DFT results

We ran r2SCAN+rVV10 on CaGa<sub>2</sub>Cl<sub>8</sub> (C2/m) and found that its C<sub>44</sub> is 3.8 GPa, its C<sub>55</sub> is 4.6 GPa, its C<sub>66</sub> is 4.2 GPa, its C<sub>15</sub> is -5.5 GPa, its C<sub>25</sub> is -0.4 GPa and its C<sub>35</sub> is 2.6 GPa.

We ran r2SCAN on LaRhPtSb<sub>2</sub> (P4/nmm) and found that its EFG V<sub>zz</sub> (La) is 2.87 ×10²¹ V/m², its quadrupole asymmetry parameter for lanthanum is 0.00, its size of the La NMR quadrupolar coupling C<sub>Q</sub> is 14.3 MHz, its highest-frequency La NQR line is 3.07 MHz, its EFG V<sub>zz</sub> (Rh) is -7.61 ×10²¹ V/m² and its quadrupole asymmetry parameter for rhodium is 0.00.